Calculated properties

When spinel CuRh2S4 is calculated with DFT (PBEsol), the cell volume is 918.8 Å³ and the number of atoms in the cell is 56.
When Cs2AcPu2O7 (P1) is calculated with r2SCAN meta-GGA, the cell volume is 228.0 Å³ and the number of atoms in the cell is 12.
We ran HSE06 hybrid DFT on Ba3SiS3O2 (Cmm2) and found that its cell volume (18 atoms) is 461.9 Å³.
We ran PET-OMAD-S (machine-learned potential) on NbIrCo (P6_3/mmc) and found that its cell volume is 81.57 Å³ and its number of formula units Z is 2.
We ran PBEsol+U on HgMg7S6Se2 (P3m1) and found that its cell volume is 380.1 Å³ and its number of formula units Z is 1.
We ran r2SCAN meta-GGA on TiGeBi (P4/nmm) and found that its cell volume is 120.4 Å³, its number of formula units Z is 2 and its volume per atom is 20.07 Å³.
We ran SevenNet-0+D3(BJ) (machine-learned potential) on TiSiO4 (R-3m) and found that its cell volume (hexagonal axes, 36 atoms) is 735.9 Å³.
We ran PET-MAD-S 1.6 (machine-learned potential) on hcp Re and found that its cell volume is 29.45 Å³, its number of atoms in the cell is 2 and its volume per atom is 14.73 Å³.
We ran r2SCAN meta-GGA on Rb2SrBeH6 (P3) and found that its cell volume (Z = 6) is 1027 Å³ and its volume per atom is 17.12 Å³.
We ran PET-MAD-S 1.6 (machine-learned potential) on CaF2 (Fm-3m) and found that its cell volume (Z = 4) is 162.0 Å³.
When TaMoC (P4/nmm) is calculated with r2SCAN meta-GGA, the cell volume (12 atoms) is 152.8 Å³.
When Ga2AlN2P (P3m1) is calculated with PET-MAD-S 1.6 (machine-learned potential), the cell volume is 163.7 Å³ and the number of atoms in the cell is 12.
We ran OFR2 on PdIn2 (I4/mcm) and found that its cell volume is 241.1 Å³, its number of formula units Z is 4 and its volume per atom is 20.09 Å³.
When Rb2TeCl4I2 (I4/m) is calculated with DFT (PBEsol), the cell volume (18 atoms) is 631.2 Å³ and the volume per atom is 35.07 Å³.
When MgCuInTe3 (Cm) is calculated with HISS, the cell volume (12 atoms) is 376.2 Å³.
When NiAl3 (P21/m) is calculated with DFT (PBEsol), the cell volume is 113.4 Å³ and the number of formula units Z is 2.
When CaAlSiO4F (C2/c) is calculated with PBE0, the cell volume (32 atoms) is 345.7 Å³.
We ran SevenNet-0 (machine-learned potential) on Cs2CeI6 (P-3m1) and found that its cell volume is 457.0 Å³ and its number of formula units Z is 1.
When YAl2AsSe6 (Pc) is calculated with r2SCAN+rVV10, the cell volume (Z = 2) is 532.2 Å³.
When Ca3N2 (C2/m) is calculated with r2SCAN meta-GGA, the cell volume (Z = 4) is 369.0 Å³ and the volume per atom is 18.45 Å³.
When V3NbAl2N2 (P3m1) is calculated with r2SCAN meta-GGA, the cell volume (8 atoms) is 97.18 Å³ and the volume per atom is 12.15 Å³.
We ran DFT (PBE) on Na2TaNbO6 (P4/mmm) and found that its cell volume is 125.6 Å³, its number of formula units Z is 1 and its volume per atom is 12.56 Å³.
We ran MACE-MPA-0 (machine-learned potential) on RuPt2AgRh4 (R-3m) and found that its cell volume (hexagonal axes) is 372.5 Å³ and its number of atoms in the cell is 24.
We ran r2SCAN meta-GGA on Cs2MnGaH6 (P-3m1) and found that its cell volume is 157.1 Å³ and its number of atoms in the cell is 10.
We ran PET-OMAD-S (machine-learned potential) on PdAl2 (P-62m) and found that its cell volume is 134.1 Å³, its number of atoms in the cell is 9 and its volume per atom is 14.90 Å³.
We ran r2SCAN meta-GGA on Nb5InC2 (Immm) and found that its cell volume is 242.7 Å³, its number of formula units Z is 2 and its volume per atom is 15.17 Å³.
We ran r2SCAN meta-GGA on CaNiAl4 (Cmcm) and found that its cell volume is 418.6 Å³ and its number of formula units Z is 4.
We ran r2SCAN meta-GGA on Ti4Al (I4/m) and found that its cell volume (Z = 2) is 168.1 Å³ and its volume per atom is 16.81 Å³.
We ran PBEsol+D3(BJ) on B1 HgS and found that its cell volume is 157.0 Å³ and its number of formula units Z is 4.
When MoCu5 (P-62m) is calculated with DFT (PBEsol), the cell volume (Z = 1) is 72.54 Å³ and the volume per atom is 12.09 Å³.
We ran r2SCAN+rVV10 on C12H12N2OS (P2_1) and found that its cell volume (Z = 2) is 533.7 Å³ and its volume per atom is 9.530 Å³.
When SrCoO2 (I-42d) is calculated with r2SCAN+U+rVV10, the cell volume is 221.9 Å³ and the number of formula units Z is 4.